Calculated properties

KInS2 [R-3m, rhombohedral] by GGA-PBE -> volume of the unit cell (hexagonal axes) 296.2 Å³, number of formula units Z 3, volume per atom 24.68 Å³
Co4Ni6CuAg [I4/mmm, tetragonal] by EAM (force field) -> volume of the unit cell 281.1 Å³, number of formula units Z 2
Al4SnSb2Te [I-42m] by HSE06+D3 -> volume of the unit cell 456.6 Å³, number of atoms in the cell 16, volume per atom 28.54 Å³
Y2ScRh [Imm2] by r2SCAN meta-GGA -> volume of the unit cell 195.5 Å³, number of atoms in the cell 8
ordered GaP0.2As0.2Sb0.6 [R3m, rhombohedral] by HSE06 hybrid DFT -> volume of the unit cell (hexagonal axes) 778.4 Å³, number of atoms in the cell 30, volume per atom 25.95 Å³
rhombohedral LaOF by CHGNet 0.3.0+D3(BJ) (machine-learned potential) -> volume of the unit cell (hexagonal axes) 284.9 Å³, number of formula units Z 6
La3RhPt2Sn3 [P-62m, hexagonal] by GGA-PBEsol -> volume of the unit cell 205.5 Å³, number of formula units Z 1
BaSrHf2O6 [Fm-3m, cubic] by MACE-MPA-0 (machine-learned potential) -> volume of the unit cell 581.5 Å³, number of formula units Z 4, volume per atom 14.54 Å³